Simulation summary

Q: What does r²SCAN give for Sc8Si3Te4Se [R-3m, rhombohedral]?
A: The convex hull distance ΔE_hull is 7 meV per atom, the E_coh per atom is 4.85 eV atom⁻¹, the electronic density of states at the Fermi level N(EF) is 0.33 per eV per atom, the unrenormalised electronic heat capacity coefficient is 12.3 mJ/(mol K²), the ρ is 4.65 g cm⁻³ and the heat of formation with spin-orbit effects included is -1.233 eV atom⁻¹.

Task: estimate the r²SCAN result for ZrCu3Si2 [C2/m, monoclinic].
Answer: convex hull distance ΔE_hull 34 meV per atom, E_coh per atom 4.85 eV atom⁻¹, electronic density of states at the Fermi level N(EF) 0.25 per eV per atom, unrenormalised electronic heat capacity coefficient 3.60 mJ/(mol K²) and ρ 6.69 g cm⁻³

Q: What does r²SCAN give for Yb4O4Se3 [C2/m, monoclinic]?
A: The convex hull distance ΔE_hull is 0.0 meV per atom, the E_coh per atom is 5.18 eV atom⁻¹, the electronic density of states at the Fermi level N(EF) is 1.16 per eV per atom, the unrenormalised electronic heat capacity coefficient is 30.0 mJ/(mol K²), the ρ is 8.47 g cm⁻³ and the heat of formation with spin-orbit effects included is -2.764 eV atom⁻¹.
In the lab, Yb4O4Se3 (phase not stated) shows a density of 8.78 g/cm³ (X-ray density).

Task: estimate the r2SCAN+U result for AgCu2PdF8 [C2/m, monoclinic].
Answer: convex hull distance ΔE_hull 50 meV per atom, electronic density of states at the Fermi level N(EF) 0.24 per eV per atom, unrenormalised electronic heat capacity coefficient 6.8 mJ/(mol K²) and ρ 5.28 g cm⁻³

Task: estimate the r²SCAN result for Ba2In5Sn3 [Ibam].
Answer: convex hull distance ΔE_hull 26 meV per atom, E_coh per atom 3.04 eV atom⁻¹, electronic density of states at the Fermi level N(EF) 0.35 per eV per atom, unrenormalised electronic heat capacity coefficient 8.2 mJ/(mol K²), ρ 6.36 g cm⁻³ and heat of formation with spin-orbit effects included -0.454 eV atom⁻¹

Q: What does r²SCAN give for Sc3As2P [P-3m1, trigonal]?
A: The convex hull distance ΔE_hull is 3 meV per atom, the E_coh per atom is 5.16 eV atom⁻¹, the electronic density of states at the Fermi level N(EF) is 0.11 per eV per atom, the unrenormalised electronic heat capacity coefficient is 1.56 mJ/(mol K²) and the ρ is 4.38 g cm⁻³.

Task: estimate the r²SCAN result for Ca2Pd3Ge [R-3m, rhombohedral].
Answer: convex hull distance ΔE_hull 0.0 meV per atom, E_coh per atom 4.20 eV atom⁻¹, electronic density of states at the Fermi level N(EF) 0.27 per eV per atom, unrenormalised electronic heat capacity coefficient 3.78 mJ/(mol K²) and ρ 6.99 g cm⁻³

Task: estimate the r²SCAN result for Y2CuZn2 [Immm].
Answer: convex hull distance ΔE_hull 85 meV per atom, E_coh per atom 3.30 eV atom⁻¹, electronic density of states at the Fermi level N(EF) 0.80 per eV per atom, unrenormalised electronic heat capacity coefficient 9.45 mJ/(mol K²) and ρ 6.07 g cm⁻³

Task: estimate the r²SCAN result for Fe2NiIr [Pmmm, orthorhombic].
Answer: convex hull distance ΔE_hull 73 meV per atom, E_coh per atom 5.37 eV atom⁻¹, electronic density of states at the Fermi level N(EF) 0.70 per eV per atom, unrenormalised electronic heat capacity coefficient 6.64 mJ/(mol K²), ρ 12 g cm⁻³ and heat of formation with spin-orbit effects included -0.090 eV atom⁻¹

Q: What does r²SCAN give for RhPt3Sn [Cmcm, orthorhombic]?
A: The convex hull distance ΔE_hull is 70 meV per atom, the E_coh per atom is 5.40 eV atom⁻¹, the electronic density of states at the Fermi level N(EF) is 0.76 per eV per atom, the unrenormalised electronic heat capacity coefficient is 8.95 mJ/(mol K²), the ρ is 16.98 g cm⁻³ and the heat of formation with spin-orbit effects included is -0.227 eV atom⁻¹.

Task: estimate the r²SCAN result for Co2TiSi [Fm-3m].
Answer: convex hull distance ΔE_hull 0.0 meV per atom, E_coh per atom 5.39 eV atom⁻¹, electronic density of states at the Fermi level N(EF) 0.20 per eV per atom, unrenormalised electronic heat capacity coefficient 1.88 mJ/(mol K²) and ρ 6.90 g cm⁻³

Q: What does r²SCAN give for Ni3RhGe2 [Pmc2_1, orthorhombic]?
A: The convex hull distance ΔE_hull is 4 meV per atom, the E_coh per atom is 4.87 eV atom⁻¹, the electronic density of states at the Fermi level N(EF) is 0.31 per eV per atom, the unrenormalised electronic heat capacity coefficient is 4.38 mJ/(mol K²) and the ρ is 9.51 g cm⁻³.

Task: estimate the r²SCAN result for Sr2Ir3AgSb4 [P-4m2, tetragonal].
Answer: convex hull distance ΔE_hull 83 meV per atom, E_coh per atom 4.35 eV atom⁻¹, electronic density of states at the Fermi level N(EF) 0.48 per eV per atom, unrenormalised electronic heat capacity coefficient 11.4 mJ/(mol K²), ρ 9.74 g cm⁻³ and heat of formation with spin-orbit effects included -0.537 eV atom⁻¹

Task: estimate the r²SCAN result for La2PdPtZn [P2_1/m, monoclinic].
Answer: convex hull distance ΔE_hull 71 meV per atom, E_coh per atom 4.69 eV atom⁻¹, electronic density of states at the Fermi level N(EF) 0.61 per eV per atom, unrenormalised electronic heat capacity coefficient 7.20 mJ/(mol K²), ρ 9.01 g cm⁻³ and heat of formation with spin-orbit effects included -0.860 eV atom⁻¹

Task: estimate the r²SCAN result for Sc2CuAl3 [R-3m, rhombohedral].
Answer: convex hull distance ΔE_hull 0.0 meV per atom, E_coh per atom 4.31 eV atom⁻¹, electronic density of states at the Fermi level N(EF) 0.66 per eV per atom, unrenormalised electronic heat capacity coefficient 9.42 mJ/(mol K²) and ρ 3.81 g cm⁻³

Task: estimate the r²SCAN result for HfNi5As [P4/mmm].
Answer: convex hull distance ΔE_hull 53 meV per atom, E_coh per atom 5.00 eV atom⁻¹, electronic density of states at the Fermi level N(EF) 0.54 per eV per atom, unrenormalised electronic heat capacity coefficient 8.96 mJ/(mol K²), ρ 10.04 g cm⁻³ and heat of formation with spin-orbit effects included -0.356 eV atom⁻¹

Q: What does r²SCAN give for Y6C2O3N [C2/m, monoclinic]?
A: The convex hull distance ΔE_hull is 0.0 meV per atom, the E_coh per atom is 6.64 eV atom⁻¹, the electronic density of states at the Fermi level N(EF) is 0.14 per eV per atom, the unrenormalised electronic heat capacity coefficient is 4.0 mJ/(mol K²) and the ρ is 5.75 g cm⁻³.

Q: What does r²SCAN give for HfNiZn [P-62m]?
A: The convex hull distance ΔE_hull is 0.0 meV per atom, the E_coh per atom is 4.60 eV atom⁻¹, the electronic density of states at the Fermi level N(EF) is 0.63 per eV per atom, the unrenormalised electronic heat capacity coefficient is 4.44 mJ/(mol K²), the ρ is 11.15 g cm⁻³ and the heat of formation with spin-orbit effects included is -0.443 eV atom⁻¹.

Task: estimate the r²SCAN result for Mg5MnAg6 [Immm, orthorhombic].
Answer: convex hull distance ΔE_hull 22 meV per atom, E_coh per atom 2.58 eV atom⁻¹, electronic density of states at the Fermi level N(EF) 0.30 per eV per atom, unrenormalised electronic heat capacity coefficient 8.5 mJ/(mol K²) and ρ 6.41 g cm⁻³

Task: estimate the r²SCAN result for Ta6Mo [R-3m, rhombohedral].
Answer: convex hull distance ΔE_hull 29 meV per atom, E_coh per atom 7.67 eV atom⁻¹, electronic density of states at the Fermi level N(EF) 1.10 per eV per atom, unrenormalised electronic heat capacity coefficient 18.06 mJ/(mol K²), ρ 15.89 g cm⁻³ and heat of formation with spin-orbit effects included -0.049 eV atom⁻¹

Task: estimate the r²SCAN result for Ba2AgGa4Ge3 [P-4m2].
Answer: convex hull distance ΔE_hull 76 meV per atom, E_coh per atom 3.39 eV atom⁻¹, electronic density of states at the Fermi level N(EF) 0.37 per eV per atom, unrenormalised electronic heat capacity coefficient 8.7 mJ/(mol K²) and ρ 6.35 g cm⁻³

Q: What does r²SCAN give for ScRh2Ge [I4/mmm, tetragonal]?
A: The convex hull distance ΔE_hull is 19 meV per atom, the E_coh per atom is 5.61 eV atom⁻¹, the electronic density of states at the Fermi level N(EF) is 0.25 per eV per atom, the unrenormalised electronic heat capacity coefficient is 2.36 mJ/(mol K²) and the ρ is 9.03 g cm⁻³.

Q: What does r²SCAN give for Y2Pt3Ga5 [Cmc2_1, orthorhombic]?
A: The convex hull distance ΔE_hull is 3 meV per atom, the E_coh per atom is 4.92 eV atom⁻¹, the electronic density of states at the Fermi level N(EF) is 0.40 per eV per atom, the unrenormalised electronic heat capacity coefficient is 9.5 mJ/(mol K²), the ρ is 10.29 g cm⁻³ and the heat of formation with spin-orbit effects included is -0.962 eV atom⁻¹.

Task: estimate the r²SCAN result for HfNiZn5 [P4/mmm, tetragonal].
Answer: convex hull distance ΔE_hull 37 meV per atom, E_coh per atom 2.84 eV atom⁻¹, electronic density of states at the Fermi level N(EF) 0.35 per eV per atom, unrenormalised electronic heat capacity coefficient 5.81 mJ/(mol K²), ρ 8.74 g cm⁻³ and heat of formation with spin-orbit effects included -0.210 eV atom⁻¹